Simulation summary

## hexagonal GaN(10-10) on t-ZrO2(101), coincidence cell 2
r²SCAN+rVV10 with HSE06 band edges results
valence offset (film less substrate): 2.05 eV
conduction offset (film less substrate): -0.444 eV
experiment: the interface of GaN with ZrO2: valence band offset 1 eV (GaN's edge is the higher, film, ZrO2 by atomic layer deposition, XPS), conduction band offset 1.2 eV (ZrO2's edge is the higher, film, ZrO2 by atomic layer deposition, XPS)

## Li2LaNpO2Se2 (P4mm)
r²SCAN results
electron effective mass: 0.55 m_e